When Zn₃MnO₄ (Pmn2₁, orthorhombic) is calculated with r²SCAN+U shifted to the HSE06 gap, the computed E_onset − Eg is 0.06 eV, the direct absorption onset at α = 10 μm⁻¹ is 3.75 eV, the direct-transition absorption coefficient α(589 nm) is 4.2 per μm and the maximum theoretical PV efficiency for a 0.5-micrometer-thick absorber (direct absorption only) is 27.7 %. When IrTe₃ (P2₁/c, monoclinic) is calculated with r²SCAN+rVV10, the energy above the hull (EAH) is 0.0 meV atom⁻¹, the energy of cohesion is 4.06 eV atom⁻¹, the crystallographic density Dx is 8.54 g/cm³ and the ΔHf (incl. SOC) is -0.269 eV atom⁻¹. As measured, IrTe3 (phase not stated) has a density of 9.5 g/cm³ (298 K). When a lead sulfide (110)/copper gallium diselenide (101) stack is calculated with r²SCAN+rVV10 with HSE06 band edges, the VBO (PbS − CuGaSe₂) is -0.0681 eV and the CBO (PbS − CuGaSe₂) is -0.989 eV. We ran r²SCAN + spin-orbit coupling on NaSeO₂ (P2/c, monoclinic) and found that its spin splitting of the valence band is 0.00 meV, its valence-band spin-splitting strength αv is 0.00 eV Å, its magnitude of the conduction-band spin splitting is 0.00 meV and its conduction band spin splitting parameter αc is 0.00 eV Å. We ran r²SCAN+rVV10 on GeSb₄STe₆ (P3̄m1, trigonal) and found that its formation energy is -0.15 eV atom⁻¹. When SrGeO₃ (Pm3̄m, cubic) is calculated with HSE06, the formation energy is -2.27 eV atom⁻¹. We ran r2SCAN on Cu₂GaAlS₄ (I4̄, tetragonal) and found that its one-dimensional rms displacement of Cu atoms at 298 K is 0.118 Å, its one-dimensional rms displacement of Ga atoms at 298 K is 0.089 Å, its one-dimensional rms displacement of Al atoms at 298 K is 0.088 Å and its one-dimensional rms displacement of S atoms at 298 K is 0.087 Å. When Ba₂(C₃O₃N₃)(OCN) (P1̄, triclinic) (at 300 K) is calculated with r2SCAN, the lattice thermal conductivity at a grain size of 100 nm is 0.86 W/m·K, the phonon thermal diffusivity is 0.55 mm²/s and the heat capacity at constant volume (Cv) is 1.79 MJ/(m³ K). When W₃MoSe₈ (P6̄m2, hexagonal) is calculated with r²SCAN and r²SCAN+rVV10 (remark: signs depend on the cell's orientation), the ionic part of the EO coefficient r22 is 0.01 pm/V. We ran HSE06 on CsLaGe₂Br₈ (P1̄, triclinic) and found that its computed min. direct gap is 3.89 eV and its computed fundamental gap including spin–orbit effects is 3.66 eV. When SrY2Si3O10 (P-1) is calculated with r2SCAN, the electron Fröhlich coupling constant is 2.49, the binding energy of the electron polaron is 161 meV, the polaronic electron mass is 0.83 m_e, the hole polaron coupling constant (Froehlich alpha) is 10.3 and the averaged LO-phonon energy ELO is 62 meV. We ran HSE06 on BaAl₂Ga₂O₇ (P6₃/m, hexagonal) (at 3 GPa) and found that its unit cell dimension a is 4.983 Å, its lattice constant c is 13.37 Å, its crystallographic density Dx is 5.112 g/cm³, its average nearest-neighbor distance is 1.877 Å, its smallest first-neighbour distance of barium is 2.760 Å and its distance from Ba to its farthest first-shell neighbor is 2.877 Å. We ran r²SCAN+U+rVV10 on molysite (FeCl₃) and found that its m*_DOS (electrons) is 22 m_e, its effective density of states in the conduction band at 300 K is 2.5e+21 cm⁻³, its spacing of the two lowest conduction bands in the spin channel of the CBM is 0.00 eV, its hole mass is 5.4 m_e, its hole DOS effective mass is 11 m_e and its hole effective density of states (Nv) at 300 K is 8.8e+20 cm⁻³. We ran r²SCAN+U on Na₂Mn₃Cl₈ (0001) (R3̄m, rhombohedral) (outermost layer Na, subsurface 4 Cl, from the bulk band edges) and found that its VBM depth below vacuum is 5.52 eV. When GaAl₆P₄As₃ (R3m, rhombohedral) (+2% biaxial strain in the (11-20) plane, other dimensions held) is calculated with PBEsol, the frequency of the lowest Γ-point optical mode (negative values denote imaginary frequencies) is 44.32 cm^-1. We ran PBEsol on TiNi₅Sb (P4/mmm, tetragonal) and found that its frequency of the lowest Γ-point optical mode (negative values denote imaginary frequencies) is 117.5 cm^-1, its ρab (phonon-limited, 300 K) is 56.64 μΩ cm, its 300 K lattice-scattering resistivity along c is 88.94 μΩ cm, its electron-phonon coupling parameter is 0.366 and its electron mean free path (EMFP) at 300 K is 4.104 nm.